Computed values

| formula | space group | case | method | remark | result |
|---|---|---|---|---|---|
| tetragonal SrRuO3 | I4/mcm, no. 140 | dilute Te solute | r²SCAN | it replaces Ru; with a chemical potential of -1.12 eV for the replaced atom | dissolution energy from the elemental solute 0.02 eV |
| γ-Nb5Si3 | - | dilute P solute | r²SCAN | it replaces Si; with a chemical potential of -1.37 eV for the replaced atom | dissolution energy from the elemental solute -2.02 eV |
| fcc Ir | Fm-3m | dilute Ga solute | r²SCAN | it replaces Ir | dissolution energy from the elemental solute -0.47 eV; enthalpy of solution at saturation 0.39 eV; volume change of the host lattice -0.1 Å³ per solute atom; vacancy–solute binding energy at the most strongly binding neighbor site 0.00 eV |
| tetragonal EuCo2As2 | I4/mmm, no. 139 | dilute Cu solute | r²SCAN | it replaces Co; with a chemical potential of -0.12 eV for the replaced atom | dissolution energy from the elemental solute 0.18 eV |